Simulation summary

We ran DFT-PBEsol on Ru2Mg in No. 227 and found that its DOS near EF (about ±0.2 eV) is 1.318 states/eV per atom, its spin polarization near the Fermi level is 3.76 %, its Hill-averaged shear modulus GH is 34.92 GPa, its E_VRH is 98.39 GPa, its single-crystal elastic constant C11 is 197.1 GPa and its single-crystal elastic constant C12 is 171.1 GPa.

When Cd2RaI4F2 in No. 166 is calculated with r2SCAN+rVV10, the mass density is 5.80 g/cc, the formation energy with respect to competing phases is 73 meV/atom and the atomization energy per atom is 3.09 eV per atom.

When manganese trifluoride (MnF3) in No. 14 is calculated with r2SCAN+U, the heat of formation is -2.77 eV per atom. Experimentally, MnF3 (C2/c) has a formation enthalpy of -1071 kJ/mol, or -2.775 eV/atom (298.15 K).

When KSiP in No. 186 is calculated with DFT-r2SCAN, the mass density is 2.27 g/cc, the formation energy with respect to competing phases is 189 meV/atom and the atomization energy per atom is 3.29 eV per atom.

When ScAuGe in P63mc is calculated with revPBE, the heat of formation is -0.72 eV per atom.

We ran DFT-PBEsol on rock-salt BaSe in Fm-3m and found that its polycrystalline longitudinal elastic wave velocity vl is 3.731 km/s, its polycrystalline shear wave velocity is 2.117 km/s and its Debye temperature (elastic) is 213.7 K.

When HfZrC2 in P4/nmm is calculated with DFT-PBEsol, the DOS near EF (about ±0.2 eV) is 0.145 states/eV per atom.

When MnBaKO3 in No. 11 is calculated with r2SCAN+U, the V/N is 18.0 Å³ per atom.